Simulation summary

LDA gives Pb substituting for In in rock-salt InAs (Fm-3m) (1 in 16) an average DOS within approximately ±0.4 eV of the Fermi level of 0.528 states/eV per atom.

r2SCAN+rVV10 predicts that triclinic Sr(ClO₄)₂·4H₂O (No. 2) has an electron effective mass of 0.57 m₀.

r2SCAN+U predicts that tetragonal FeSb₂O₄ (No. 135) has an E_hull of 0.0 meV per atom, a density of 5.40 g cm⁻³ and a formation energy with SOC of -1.505 eV/atom. Experiment gives it a density of 5.53 g/cm³ (schafarzikite, single crystal).

r2SCAN+rVV10 predicts that the (100) surface of Li2GeF6 (P42/mnm) (9.2 Å film) has a surface formation energy of 1.10 J/m^2.

HSE06 predicts that Ca3AlTi2Si3O14F (P-1) has a calculated bandgap energy of 4.80 eV.

PBEsol predicts that trigonal Na₂ThSb₂ (No. 164) (remark: doubtful) has a mean electronic dielectric constant ε_∞ of 12.77 and a mean long-wavelength refractive index of 3.573.

r2SCAN predicts that orthorhombic ordered Cd₀.₆Hg₀.₄S₀.₈Se₀.₂ (No. 44) has a volume of 21.2 Å3/atom.

r2SCAN with HSE06 band edges gives a substitutional Er impurity at the Ag site in triclinic Ag₂Mo₂O₇ (No. 2) (2i site at (0.23, 0.73, 0.54), in equilibrium with the host's decomposition products) (remark: further charges may be stable) a formation energy E_f of the defect with charge +2 for a Fermi level at the top of the valence band of -1.80 eV and a formation energy E_f of the defect with charge +1 for a Fermi level at the top of the valence band of 0.35 eV.

r2SCAN+rVV10 predicts that Na6BaI8 (Fm-3m) has an enthalpy of formation of -1.56 eV/atom.

r2SCAN predicts that Ta2B on BP(001) has an interface energy of 1.82 J/m^2.

r2SCAN gives orthorhombic SmNiSi₃ (No. 65) a real part ε_1 of the complex permittivity for 633 nm light of 7.4 and an ε_2 at 633 nm of 21.

r2SCAN+U predicts that TlSrCrF6 (Imma) has a μ_0M_s of 0.24 T.

r2SCAN+U predicts that monoclinic NaMnP₂O₇ (No. 4) has an electric field gradient (EFG) V_zz at sodium nuclei of 0.87 ×10²¹ V/m², a η_Q(Na) of 0.99, an abs(C_Q) for Na of 2.19 MHz, a Na NQR frequency ν_NQR (highest line) of 1.26 MHz, an electric field gradient (EFG) V_zz at manganese nuclei of -4.54 ×10²¹ V/m² and a η_Q(Mn) of 0.15.

vdW-DF3-opt2 predicts that trigonal Ta₅W (No. 164) (at p = 16 GPa) has an average DOS within approximately ±0.2 eV of the Fermi level of 1.029 states/eV per atom.

r2SCAN with HSE06 band edges predicts that a substitutional N impurity at the O site in orthorhombic MgBeO₂ (No. 33) (site at 0.11 0.15 0.43, multiplicity 4, Wyckoff letter a) has a 0–0 transition energy for electron capture starting from charge state 0 of 3.70 eV, an E_rel (e⁻ capture at q = 0) of 1.44 eV, an average phonon energy ⟨ħω⟩ for electron trapping at a defect of charge 0 of 83 meV, a lower limit on the Huang–Rhys factor for electron capture by a center of charge 0 of 17.3 and a free-to-bound emission peak (radiative electron capture, initial q = 0) of 2.26 eV.

strained cells' stresses (r2SCAN) predicts that Ag3NSeO3 (R3c) has a P-wave modulus (AMSET input) of 69 GPa.

HSE06 gives cubic Y₃ScO₆ (111) (No. 206) (outermost layer 3 O, subsurface 3 O and 3 O, from the bulk band edges) a surface EA of 1.52 eV.

r2SCAN gives orthorhombic NH₄BePO₄ (110) (No. 33) (outermost layer half a plane of O, subsurface 2 H, from the bulk band edges) a surface ionization potential (IP) of 6.65 eV.

r2SCAN predicts that orthorhombic Ti₅ON₄ (No. 71) has an electronic density of states at the Fermi level N(E_F) of 0.50 per eV per atom.

HSE06 predicts that Tl2Ca3O6 (Pbam) has a calculated bandgap energy of 1.80 eV.

rVV10 predicts that CdHgAsBr (Pmma) has an enthalpy of formation of -0.40 eV/atom.

r2SCAN, quasi-harmonic to first order gives MnCo6Al5 (Cmmm) an α_V/3 at 300 K (r2SCAN) of 9.95 10⁻⁶/K, a linear thermal expansivity α averaged from 300 K to 1000 K using the r2SCAN meta-GGA of 11.1 10⁻⁶/K, an average Grüneisen parameter at 300 K (r2SCAN) of 1.63 and a constant-volume thermal pressure coefficient at 300 K from the r2SCAN functional of 5.16 MPa/K.

r2SCAN+rVV10 with HSE06 band edges predicts that a Li interstitial in MoO₃-II (remark: further charges may be stable) has a trap level E_t − E_v (+1/0) of 2.69 eV and a trap depth E_c − E_t (+1/0) of 0.59 eV.

HSE06 predicts that monoclinic PuBr₂Cl₆ (No. 15) has a calculated bandgap energy of 1.57 eV.

r2SCAN+rVV10 gives Al–Zr–Hf–O glass (12.8 at.% Al, 11.7 at.% Zr, 11 at.% Hf and 64.5 at.% O) (remark: a learned potential made the glass) a density of 6.206 g cm⁻³, a Young's modulus of 143.778 GPa, an average coordination number of the cations of 5.858, an average bond distance of 2.035 Å and a formation energy relative to the pure elements of -3.532 eV/atom.

r2SCAN+rVV10 predicts that Rb2ICl (R-3m) has an abs(C_Q) for I of 73.6 MHz, an I NQR frequency ν_NQR (highest line) of 22.1 MHz, an electric field gradient (EFG) V_zz at chlorine nuclei of -0.88 ×10²¹ V/m², a η_Q(Cl) of 0.00, an abs(C_Q) for Cl of 1.75 MHz and a Cl NQR frequency ν_NQR (highest line) of 0.873 MHz.

HSE06 predicts that monoclinic Y₂MnFeO₆ (No. 14) has a largest sphere-integrated Fe moment magnitude of 3.95 μB and a largest sphere-integrated Mn moment magnitude of 3.29 μB.

r2SCAN with spin–orbit coupling predicts that holes in Y4Al4O11 (P1) has a 300 K Seebeck coefficient when doped to 1e+18 carriers per cubic centimeter of 575 μV/K, a 300 K Seebeck coefficient when doped to 1e+19 carriers per cubic centimeter of 377 μV/K, a 300 K Seebeck coefficient when doped to 1e+20 carriers per cubic centimeter of 182 μV/K and a 300 K Seebeck coefficient when doped to 1e+21 carriers per cubic centimeter of 33 μV/K.

r2SCAN, of the electrons alone, at long wavelengths gives orthorhombic GaSCl (No. 29) a birefringence δ of 0.213 and a n of 2.012.

r2SCAN gives TlBa2CuO5 (P4/mmm) a N(E_F) with SOC of 0.38 per eV per atom.

r2SCAN with spin–orbit coupling predicts that mobile holes (h⁺) in tetragonal AgMg₂InSe₄ (No. 121) has a 600 K Seebeck coefficient when doped to 1e+18 carriers per cubic centimeter of 715 μV/K, a 600 K Seebeck coefficient when doped to 1e+19 carriers per cubic centimeter of 517 μV/K, a 600 K Seebeck coefficient when doped to 1e+20 carriers per cubic centimeter of 324 μV/K and a 600 K Seebeck coefficient when doped to 1e+21 carriers per cubic centimeter of 156 μV/K.

WC predicts that monoclinic Li₂SrI₄ (No. 12) has a calculated direct gap E_g,dir of 3.956 eV.